Ti2FePtSb2 in I-42d; r²SCAN with spin–orbit coupling (remark: The undoped crystal's own electrons and holes change the coefficient by 10 μV/K or more up to 10¹⁹ per cm³ at 900 K, and the second set's often at heavier doping and lower temperature too. Those values hang on the gap, and on giving electrons and holes the same relaxation time. HSE06 gives these bands a gap of 1.55 eV); undoped conductivity over relaxation time (a, 600 K) 0.00079 ×10¹⁸ per Ω m s; undoped conductivity over relaxation time (a, 900 K) 0.039 ×10¹⁸ per Ω m s; undoped conductivity over relaxation time (c, 600 K) 0.00054 ×10¹⁸ per Ω m s; undoped conductivity over relaxation time (c, 900 K) 0.022 ×10¹⁸ per Ω m s
Cu₂GeO₃ in Imm2; r²SCAN with spin–orbit coupling (remark: The undoped crystal's own electrons and holes change the coefficient by 10 μV/K or more up to 10²⁰ per cm³ at 300 K, up to 10²¹ at 600 K and up to 10²¹ at 900 K, and the second set's often at heavier doping and lower temperature too. Those values, of which some even have their sign reversed, hang on the gap, and on giving electrons and holes the same relaxation time. r2SCAN can close a real gap. HSE06 gives these bands a gap of 1.30 eV); undoped conductivity over relaxation time (c, 300 K) 0.86 ×10¹⁸ per Ω m s; undoped conductivity over relaxation time (c, 600 K) 2.6 ×10¹⁸ per Ω m s; undoped conductivity over relaxation time (c, 900 K) 5.4 ×10¹⁸ per Ω m s
Cu2CdSiSe4 in I-42m; HSE06 with spin–orbit coupling; undoped conductivity over relaxation time (a, 900 K) 0.00073 ×10¹⁸ per Ω m s; undoped conductivity over relaxation time (c, 900 K) 0.00069 ×10¹⁸ per Ω m s
BaSr₂AsN in P4/mmm; HSE06 with spin–orbit coupling; undoped conductivity over relaxation time (300 K) 8.2e-05 ×10¹⁸ per Ω m s; undoped conductivity over relaxation time (600 K) 0.029 ×10¹⁸ per Ω m s; undoped conductivity over relaxation time (900 K) 0.28 ×10¹⁸ per Ω m s
Cu2HfS3 in P21/m; r²SCAN with spin–orbit coupling (remark: The undoped crystal's own electrons and holes change the coefficient by 10 μV/K or more up to 10¹⁸ per cm³ at 600 K and up to 10¹⁹ at 900 K, and the second set's often at heavier doping and lower temperature too. Those values hang on the gap, and on giving electrons and holes the same relaxation time. r2SCAN usually makes a gap too narrow); undoped conductivity over relaxation time (600 K) 0.0088 ×10¹⁸ per Ω m s; undoped conductivity over relaxation time (900 K) 0.14 ×10¹⁸ per Ω m s
AuSbO₃ in C2/m; r²SCAN with spin–orbit coupling (remark: The undoped crystal's own electrons and holes change the coefficient by 10 μV/K or more up to 10²⁰ per cm³ at 300 K, up to 10²⁰ at 600 K and up to 10²¹ at 900 K, and the second set's often at heavier doping and lower temperature too. Those values, of which some even have their sign reversed, hang on the overlap, and on giving electrons and holes the same relaxation time. r2SCAN can close a real gap. HSE06 gives these bands a gap of 0.44 eV); undoped conductivity over relaxation time (300 K) 3.8 ×10¹⁸ per Ω m s; undoped conductivity over relaxation time (600 K) 7.2 ×10¹⁸ per Ω m s; undoped conductivity over relaxation time (900 K) 11 ×10¹⁸ per Ω m s
AlTaS₄ in P2/m; r²SCAN with spin–orbit coupling (remark: The undoped crystal's own electrons and holes change the coefficient by 10 μV/K or more up to 10¹⁸ per cm³ at 300 K, up to 10²⁰ at 600 K and up to 10²⁰ at 900 K, and the second set's often at heavier doping and lower temperature too. Those values, of which some even have their sign reversed, hang on the gap, and on giving electrons and holes the same relaxation time. r2SCAN usually makes a gap too narrow. HSE06 gives these bands a gap of 0.55 eV); undoped conductivity over relaxation time (best conducting, 300 K) 0.12 ×10¹⁸ per Ω m s; undoped conductivity over relaxation time (best conducting, 600 K) 2.7 ×10¹⁸ per Ω m s; undoped conductivity over relaxation time (best conducting, 900 K) 10 ×10¹⁸ per Ω m s; undoped conductivity over relaxation time (second, 300 K) 0.069 ×10¹⁸ per Ω m s; undoped conductivity over relaxation time (second, 600 K) 1.1 ×10¹⁸ per Ω m s; undoped conductivity over relaxation time (second, 900 K) 3.1 ×10¹⁸ per Ω m s
ordered SnSe₀.₅S₁.₅ in Pm; HSE06 with spin–orbit coupling; undoped conductivity over relaxation time (best conducting, 900 K) 0.00049 ×10¹⁸ per Ω m s; undoped conductivity over relaxation time (second, 900 K) 0.00031 ×10¹⁸ per Ω m s; undoped conductivity over relaxation time (third, 900 K) 0.00011 ×10¹⁸ per Ω m s
tantalum tetratelluride (TaTe₄) in P4/mcc; r²SCAN with spin–orbit coupling (remark: The undoped crystal's own electrons and holes change the coefficient by 10 μV/K or more up to 10²¹ per cm³ at 300 K, up to 10²¹ at 600 K and up to 10²¹ at 900 K, and the second set's often at heavier doping and lower temperature too. Those values, of which some even have their sign reversed, hang on the overlap, and on giving electrons and holes the same relaxation time. r2SCAN can close a real gap. HSE06 gives these bands no gap); undoped conductivity over relaxation time (300 K) 110 ×10¹⁸ per Ω m s; undoped conductivity over relaxation time (600 K) 110 ×10¹⁸ per Ω m s; undoped conductivity over relaxation time (900 K) 110 ×10¹⁸ per Ω m s
Bi₂Cu₂O₂TeS in P4mm; r²SCAN with spin–orbit coupling (remark: The undoped crystal's own electrons and holes change the coefficient by 10 μV/K or more up to 10²⁰ per cm³ at 300 K, up to 10²⁰ at 600 K and up to 10²¹ at 900 K, and the second set's often at heavier doping and lower temperature too. Those values hang on the gap, and on giving electrons and holes the same relaxation time. r2SCAN usually makes a gap too narrow. HSE06 gives these bands a gap of 0.27 eV); undoped conductivity over relaxation time (a, 300 K) 2.0 ×10¹⁸ per Ω m s; undoped conductivity over relaxation time (a, 600 K) 8.4 ×10¹⁸ per Ω m s; undoped conductivity over relaxation time (a, 900 K) 16 ×10¹⁸ per Ω m s; undoped conductivity over relaxation time (c, 300 K) 0.097 ×10¹⁸ per Ω m s; undoped conductivity over relaxation time (c, 600 K) 0.39 ×10¹⁸ per Ω m s; undoped conductivity over relaxation time (c, 900 K) 1.4 ×10¹⁸ per Ω m s
zinc-blende InAs in F-43m; HSE06 with spin–orbit coupling; undoped conductivity over relaxation time (300 K) 0.0022 ×10¹⁸ per Ω m s; undoped conductivity over relaxation time (600 K) 0.12 ×10¹⁸ per Ω m s; undoped conductivity over relaxation time (900 K) 0.55 ×10¹⁸ per Ω m s
Zr3TiS8 in R-3m; r²SCAN with spin–orbit coupling (remark: The undoped crystal's own electrons and holes change the coefficient by 10 μV/K or more up to 10¹⁸ per cm³ at 600 K and up to 10¹⁹ at 900 K, and the second set's often at heavier doping and lower temperature too. Those values hang on the gap, and on giving electrons and holes the same relaxation time. r2SCAN usually makes a gap too narrow. HSE06 gives these bands a gap of 1.28 eV); undoped conductivity over relaxation time (a, 600 K) 0.0055 ×10¹⁸ per Ω m s; undoped conductivity over relaxation time (a, 900 K) 0.14 ×10¹⁸ per Ω m s; undoped conductivity over relaxation time (c, 600 K) 0.0062 ×10¹⁸ per Ω m s; undoped conductivity over relaxation time (c, 900 K) 0.13 ×10¹⁸ per Ω m s
La₄N₂Te₂Se in C2/m; HSE06 with spin–orbit coupling; undoped conductivity over relaxation time (best conducting, 600 K) 9.1e-05 ×10¹⁸ per Ω m s; undoped conductivity over relaxation time (best conducting, 900 K) 0.0092 ×10¹⁸ per Ω m s; undoped conductivity over relaxation time (second, 600 K) 6.6e-05 ×10¹⁸ per Ω m s; undoped conductivity over relaxation time (second, 900 K) 0.0048 ×10¹⁸ per Ω m s; undoped conductivity over relaxation time (third, 600 K) 3.2e-05 ×10¹⁸ per Ω m s; undoped conductivity over relaxation time (third, 900 K) 0.0023 ×10¹⁸ per Ω m s
HoAgTe₂ in P4̄2₁m; r²SCAN with spin–orbit coupling (remark: The undoped crystal's own electrons and holes change the coefficient by 10 μV/K or more up to 10¹⁸ per cm³ at 900 K, and the second set's often at heavier doping and lower temperature too. Those values hang on the gap, and on giving electrons and holes the same relaxation time. r2SCAN usually makes a gap too narrow. In the DFT code and without spin-orbit coupling, HSE06 gives these bands a gap of 1.42 eV); undoped conductivity over relaxation time (600 K) 0.00025 ×10¹⁸ per Ω m s; undoped conductivity over relaxation time (900 K) 0.014 ×10¹⁸ per Ω m s
NbRhGe in Pnma; HSE06 with spin–orbit coupling; undoped conductivity over relaxation time (a, 300 K) 51 ×10¹⁸ per Ω m s; undoped conductivity over relaxation time (a, 600 K) 53 ×10¹⁸ per Ω m s; undoped conductivity over relaxation time (a, 900 K) 56 ×10¹⁸ per Ω m s; undoped conductivity over relaxation time (b, 300 K) 66 ×10¹⁸ per Ω m s; undoped conductivity over relaxation time (b, 600 K) 71 ×10¹⁸ per Ω m s; undoped conductivity over relaxation time (b, 900 K) 79 ×10¹⁸ per Ω m s
Ca3Al2Ge2 in Immm; HSE06 with spin–orbit coupling; undoped conductivity over relaxation time (a, 300 K) 220 ×10¹⁸ per Ω m s; undoped conductivity over relaxation time (a, 600 K) 220 ×10¹⁸ per Ω m s; undoped conductivity over relaxation time (a, 900 K) 210 ×10¹⁸ per Ω m s; undoped conductivity over relaxation time (b, 300 K) 230 ×10¹⁸ per Ω m s; undoped conductivity over relaxation time (b, 600 K) 230 ×10¹⁸ per Ω m s; undoped conductivity over relaxation time (b, 900 K) 230 ×10¹⁸ per Ω m s
2H-LiNbS₂; r²SCAN with spin–orbit coupling (remark: The undoped crystal's own electrons and holes change the coefficient by 10 μV/K or more up to 10¹⁸ per cm³ at 900 K, and the second set's often at heavier doping and lower temperature too. Those values hang on the gap, and on giving electrons and holes the same relaxation time. r2SCAN usually makes a gap too narrow. HSE06 gives these bands a gap of 1.14 eV); undoped conductivity over relaxation time (a, 600 K) 0.0026 ×10¹⁸ per Ω m s; undoped conductivity over relaxation time (a, 900 K) 0.067 ×10¹⁸ per Ω m s; undoped conductivity over relaxation time (c, 600 K) 0.0030 ×10¹⁸ per Ω m s; undoped conductivity over relaxation time (c, 900 K) 0.075 ×10¹⁸ per Ω m s
ThSiSe in I4/mmm; r²SCAN with spin–orbit coupling (remark: The undoped crystal's own electrons and holes change the coefficient by 10 μV/K or more up to 10²⁰ per cm³ at 300 K, up to 10²¹ at 600 K and up to 10²¹ at 900 K, and the second set's often at heavier doping and lower temperature too. Those values hang on the overlap, and on giving electrons and holes the same relaxation time. r2SCAN can close a real gap. HSE06 gives these bands no gap); undoped conductivity over relaxation time (a, 300 K) 220 ×10¹⁸ per Ω m s; undoped conductivity over relaxation time (a, 600 K) 250 ×10¹⁸ per Ω m s; undoped conductivity over relaxation time (a, 900 K) 300 ×10¹⁸ per Ω m s
SrCu₂SiSe₄ in I222; r²SCAN with spin–orbit coupling (remark: The undoped crystal's own electrons and holes change the coefficient by 10 μV/K or more up to 10¹⁸ per cm³ at 900 K, and the second set's often at heavier doping and lower temperature too. Those values hang on the gap, and on giving electrons and holes the same relaxation time. r2SCAN usually makes a gap too narrow. HSE06 gives these bands a gap of 1.31 eV); undoped conductivity over relaxation time (a, 300 K) 2.3e-06 ×10¹⁸ per Ω m s; undoped conductivity over relaxation time (a, 600 K) 0.0039 ×10¹⁸ per Ω m s; undoped conductivity over relaxation time (a, 900 K) 0.059 ×10¹⁸ per Ω m s; undoped conductivity over relaxation time (b, 300 K) 3.1e-06 ×10¹⁸ per Ω m s; undoped conductivity over relaxation time (b, 600 K) 0.0050 ×10¹⁸ per Ω m s; undoped conductivity over relaxation time (b, 900 K) 0.074 ×10¹⁸ per Ω m s
β-silver bismuth selenide; HSE06 with spin–orbit coupling; undoped conductivity over relaxation time (300 K) 0.0017 ×10¹⁸ per Ω m s; undoped conductivity over relaxation time (600 K) 0.23 ×10¹⁸ per Ω m s; undoped conductivity over relaxation time (900 K) 1.6 ×10¹⁸ per Ω m s
SiAsTe₃ in R3̄; HSE06 with spin–orbit coupling; undoped conductivity over relaxation time (600 K) 0.0013 ×10¹⁸ per Ω m s; undoped conductivity over relaxation time (900 K) 0.043 ×10¹⁸ per Ω m s
germanium selenide (GeSe) in R3̄m; HSE06 with spin–orbit coupling; undoped conductivity over relaxation time (300 K) 0.11 ×10¹⁸ per Ω m s; undoped conductivity over relaxation time (600 K) 1.6 ×10¹⁸ per Ω m s; undoped conductivity over relaxation time (900 K) 4.8 ×10¹⁸ per Ω m s
ordered Mg₀.₁₂₅Cd₀.₈₇₅O in P3m1; r²SCAN with spin–orbit coupling (remark: The undoped crystal's own electrons and holes change the coefficient by 10 μV/K or more up to 10¹⁹ per cm³ at 600 K and up to 10²⁰ at 900 K, and the second set's often at heavier doping and lower temperature too. Those values, of which some even have their sign reversed, hang on the gap, and on giving electrons and holes the same relaxation time. r2SCAN usually makes a gap too narrow. HSE06 gives these bands a gap of 1.45 eV); undoped conductivity over relaxation time (300 K) 0.00016 ×10¹⁸ per Ω m s; undoped conductivity over relaxation time (600 K) 0.057 ×10¹⁸ per Ω m s; undoped conductivity over relaxation time (900 K) 0.49 ×10¹⁸ per Ω m s
PrCd₃P₃ in P6₃/mmc; hybrid DFT (HSE06); undoped conductivity over relaxation time (a, 600 K) 0.00087 ×10¹⁸ per Ω m s; undoped conductivity over relaxation time (a, 900 K) 0.038 ×10¹⁸ per Ω m s
ordered W₀.₇₅Mo₀.₂₅Te₁.₅Se₀.₅ in P3m1; r²SCAN with spin–orbit coupling (remark: The undoped crystal's own electrons and holes change the coefficient by 10 μV/K or more up to 10¹⁹ per cm³ at 300 K, up to 10¹⁹ at 600 K and up to 10²⁰ at 900 K, and the second set's often at heavier doping and lower temperature too. Those values, of which some even have their sign reversed, hang on the gap, and on giving electrons and holes the same relaxation time. r2SCAN usually makes a gap too narrow. HSE06 gives these bands a gap of 0.30 eV); undoped conductivity over relaxation time (300 K) 0.11 ×10¹⁸ per Ω m s; undoped conductivity over relaxation time (600 K) 0.98 ×10¹⁸ per Ω m s; undoped conductivity over relaxation time (900 K) 2.3 ×10¹⁸ per Ω m s
BiInS₂ in R3̄m; HSE06 with spin–orbit coupling; undoped conductivity over relaxation time (a, 300 K) 450 ×10¹⁸ per Ω m s; undoped conductivity over relaxation time (a, 600 K) 450 ×10¹⁸ per Ω m s; undoped conductivity over relaxation time (a, 900 K) 450 ×10¹⁸ per Ω m s
MgCd₂Te₃ in Cc; r²SCAN with spin–orbit coupling; undoped conductivity over relaxation time (900 K) 0.00026 ×10¹⁸ per Ω m s
AgIn₂AsS₂ in I4̄m2; r²SCAN with spin–orbit coupling (remark: The undoped crystal's own electrons and holes change the coefficient by 10 μV/K or more up to 10¹⁹ per cm³ at 600 K and up to 10²⁰ at 900 K, and the second set's often at heavier doping and lower temperature too. Those values, of which some even have their sign reversed, hang on the gap, and on giving electrons and holes the same relaxation time. r2SCAN usually makes a gap too narrow. HSE06 gives these bands a gap of 0.77 eV); undoped conductivity over relaxation time (a, 300 K) 0.0096 ×10¹⁸ per Ω m s; undoped conductivity over relaxation time (a, 600 K) 0.32 ×10¹⁸ per Ω m s; undoped conductivity over relaxation time (a, 900 K) 1.2 ×10¹⁸ per Ω m s; undoped conductivity over relaxation time (c, 300 K) 0.0064 ×10¹⁸ per Ω m s; undoped conductivity over relaxation time (c, 600 K) 0.23 ×10¹⁸ per Ω m s; undoped conductivity over relaxation time (c, 900 K) 0.91 ×10¹⁸ per Ω m s
MgZn2P2 in P-3m1; HSE06 with spin–orbit coupling; undoped conductivity over relaxation time (a, 600 K) 8.2e-05 ×10¹⁸ per Ω m s; undoped conductivity over relaxation time (a, 900 K) 0.0086 ×10¹⁸ per Ω m s; undoped conductivity over relaxation time (c, 600 K) 8e-05 ×10¹⁸ per Ω m s; undoped conductivity over relaxation time (c, 900 K) 0.0075 ×10¹⁸ per Ω m s
hafnium triselenide (HfSe₃) in P2₁/m; HSE06 with spin–orbit coupling; undoped conductivity over relaxation time (600 K) 0.0059 ×10¹⁸ per Ω m s; undoped conductivity over relaxation time (900 K) 0.14 ×10¹⁸ per Ω m s
LaPdP in P63/mmc; r²SCAN with spin–orbit coupling (remark: The undoped crystal's own electrons and holes change the coefficient by 10 μV/K or more up to 10²⁰ per cm³ at 300 K, up to 10²¹ at 600 K and up to 10²¹ at 900 K, and the second set's often at heavier doping and lower temperature too. Those values, of which some even have their sign reversed, hang on the overlap, and on giving electrons and holes the same relaxation time. r2SCAN can close a real gap. HSE06 gives these bands no gap); undoped conductivity over relaxation time (300 K) 63 ×10¹⁸ per Ω m s; undoped conductivity over relaxation time (600 K) 65 ×10¹⁸ per Ω m s; undoped conductivity over relaxation time (900 K) 68 ×10¹⁸ per Ω m s
Ba₃Zn₂As₄ in C2/m; HSE06 with spin–orbit coupling; undoped conductivity over relaxation time (300 K) 4.7 ×10¹⁸ per Ω m s; undoped conductivity over relaxation time (600 K) 8.1 ×10¹⁸ per Ω m s; undoped conductivity over relaxation time (900 K) 11 ×10¹⁸ per Ω m s